Q: What does r²SCAN give for Ac2MgHfS6 (P21/c, no. 14)?
A: The cell volume per atom is 24 Å3/atom.

Q: What does r2SCAN+SOC give for the (11-20) facet of CaLaPd4Ga2 (P-6m2, no. 187) (10.9 Å thick film) (remark: doubtful: it includes the strain energy of another functional's geometry)?
A: The E_surf is 1.1 J m⁻².

Task: estimate the r2SCAN+U result for Mg4MnO5 (R-3m, no. 166).
Answer: volume magnetization μ0M 0.00 T and min(E_non-FM) − EFM -55 meV per magnetic atom

Q: What does r²SCAN give for Rh2VAl (I4/mmm, no. 139)?
A: The volume magnetization μ0M is 0.23 T and the spin polarisation P(EF) is 41 %.

Task: estimate the r²SCAN result for LuNi (Pnma, no. 62).
Answer: crystallographic density Dx 10.54 g/cm^3, E_compound − E_competing phases -48 meV atom⁻¹, cohesive energy per atom 4.94 eV atom⁻¹ and electronic DOS g(EF) 0.58 per eV per atom

Task: estimate the r²SCAN result for Pd2Au3Al2 (C2/m, no. 12).
Answer: electron occupation of the 4d subshell per palladium atom 9.4, occupied Pd 4d band centre relative to EF -3.28 eV, electron occupation of the 5d subshell per gold atom 9.7, occupied Au 5d band centre relative to EF -5.08 eV, electron occupation of the 3p subshell per aluminum atom 2.3 and occupied Al 3p band centre relative to EF -4.37 eV

Task: estimate the r2SCAN+rVV10 result for BaS3 (P21212).
Answer: stiffness matrix element C44 16.3 GPa, stiffness matrix element C55 17.8 GPa and stiffness matrix element C66 20.3 GPa

Q: What does r²SCAN give for a C-on-N substitution (site 1 of 2) in HfNb4MoN6 (R3, no. 146) (x_C = 8.33%)?
A: The density of electronic states g(E) within roughly 0.4 eV on either side of the Fermi level is 0.239 states/eV per atom.

Task: estimate the r2SCAN+rVV10 result for K3Pb2NpTe6 (C2/m, no. 12).
Answer: density of states at the Fermi energy including spin-orbit interaction 0.44 per eV per atom

Task: estimate the HSE06 result for C on As's site next to Cu on Ga's site in zinc-blende GaAs (F-43m) (remark: C_As–Cu_Ga(0) may not be converged).
Answer: complex binding energy ((C_As-Cu_Ga)× from C_As′ + Cu_Ga× + h⁺, > 0 is attractive) -0.26 eV

Q: What does r²SCAN give for Ba2ZnGe2 (C2/m, no. 12)?
A: The mean atoms-in-molecules (AIM) charge on Ba is 1.17 e, the mean atoms-in-molecules (AIM) charge on Zn is -0.11 e and the mean atoms-in-molecules (AIM) charge on Ge is -1.12 e.

Task: estimate the GGA-PBEsol result for Y4Pd3PtBi4 (P-43m, no. 215) (remark: without LO-TO splitting).
Answer: highest-frequency Γ mode without LO–TO splitting 176 1/cm

Task: estimate the r2SCAN with HSE06 band edges result for an Al-on-Mg substitution in ordered Mg0.25Zn0.75Se (I-42m, no. 121).
Answer: (+1/0) charge transition level above the VBM 2.65 eV and (+1/0) charge transition level below the CBM 0.03 eV

Q: What does GGA-PBEsol give for Sr2AuAs (R3m, no. 160)?
A: The cell volume per atom is 32 Å3/atom.

Q: What does r2SCAN+U give for Ba2Mn3(SeO3)6 (P21/c, no. 14)?
A: The Curie–Weiss temperature is -2.4 K.

Q: What does r2SCAN+rVV10 give for Au3SbSe4 (P-1, no. 2)?
A: The crystallographic density Dx is 8.71 g/cm^3, the E_compound − E_competing phases is 19 meV atom⁻¹ and the cohesive energy per atom is 3.26 eV atom⁻¹.

Q: What does r2SCAN with HSE06 band edges give for an O-on-N substitution in YWN3 (C2/c, no. 15) (frac. coords [0.13, 0.24, 0.15], Wyckoff symbol 8f) (remark: further charges may be stable)?
A: The 300 K emission peak width (FWHM) for capture of a VBM hole by the 0 charge state is 0.41 eV.

Task: estimate the r²SCAN result for Pt8Al21 (I41/a, no. 88).
Answer: ⟨V_Bader⟩(Pt) 36.3 Å3 and ⟨V_Bader⟩(Al) 7.6 Å3

Q: What does GGA-PBEsol give for In2Al2N3As (Pmm2, no. 25)?
A: The softest optical mode frequency at q = 0 (negative if unstable) is 65.83 1/cm.

Task: estimate the r2SCAN+U result for BaCaCrF7 (P2/c) (at 300 K).
Answer: κL,a 1.4 W m⁻¹ K⁻¹, phonon thermal conductivity along b 1.3 W m⁻¹ K⁻¹ and lattice thermal conductivity along [001] 1.2 W m⁻¹ K⁻¹

Task: estimate the r2SCAN+U shifted to the HSE06 gap result for Mn2Ti3V(PO4)6 (P1, no. 1).
Answer: calculated optical absorption onset relative to Eg 0.00 eV, direct absorption onset at α = 10 μm⁻¹ 1.65 eV, absorption coefficient at 589 nm from direct transitions 0.077 per μm and maximum theoretical PV efficiency for a 0.5-micrometer-thick absorber (direct absorption only) 14.0 %

Task: estimate the GGA-PBEsol result for V4Mn3Ru (Pmmm, no. 47).
Answer: E_f -0.3 eV atom⁻¹

Task: estimate the r2SCAN+rVV10 result for Cu(001) on In2O3(0001) (corundum structure) (remark: this method failed a lab check: a work of adhesion's change between two substrates).
Answer: work of separation W_sep 1.46 J m⁻², interfacial work of adhesion (bounded above by 2γ of the metal) 1.46 J m⁻² and contact angle θ 106 deg

Q: What does PET-MAD-S 1.6 (machine-learned potential) give for CuInAl3GaO8 (R3m) (-1.5% biaxial strain in the (0001) plane)?
A: The strain-induced change in total energy is 4.739 meV atom⁻¹ and the half-trace of the in-plane stress tensor (compression negative) is -5.161 GPa.

Task: estimate the r²SCAN result for YCo4Zn (F-43m).
Answer: magnetization M 1.0 μ_B/atom

Q: What does r²SCAN give for HfTi2Ni2 (P4/mbm, no. 127)?
A: The Hf 5d PDOS at EF (states/eV/Hf atom) is 1.03, the Ti 3d PDOS at EF (states/eV/Ti atom) is 0.97 and the Ni 3d PDOS at EF (states/eV/Ni atom) is 0.42.

Q: What does r²SCAN give for AgAu6 (R-3, no. 148)?
A: The ρ × λ (worst axis) is 10.6 ×10⁻¹⁶ Ω m².

Task: estimate the r²SCAN result for the (1 1 2) facet of CmSi2 (I41/amd, no. 141) (top layer Si, then Cm).
Answer: electron work function 4.0 eV

Q: What does PBEsol on HSE06 bands + spin-orbit coupling give for holes in hexagonal diamond Si (P63/mmc)?
A: The 300 K effective mass for conductivity in the a direction is 0.39 mₑ and the m*_cond (∥ c, 300 K) is 0.58 mₑ.

Q: What does r²SCAN give for Ni3Cu2Al3 (P-1, no. 2)?
A: The mean atoms-in-molecules (AIM) charge on Ni is -1.19 e, the mean atoms-in-molecules (AIM) charge on Cu is -0.89 e and the mean atoms-in-molecules (AIM) charge on Al is 1.78 e.

Q: What does r²SCAN give for MoGaO4 (Cmmm)?
A: The softest optical mode frequency at q = 0 (negative if unstable) is 114.2 1/cm.

Task: estimate the HSE06 + spin-orbit coupling result for p-type conduction in LiGa(NH2)4 (P21, no. 4).
Answer: maximum power factor divided by relaxation time at 300 K 6.6 ×10¹⁰ W/(m K² s), maximum power factor divided by relaxation time at 600 K 11 ×10¹⁰ W/(m K² s) and maximum power factor divided by relaxation time at 900 K 12 ×10¹⁰ W/(m K² s)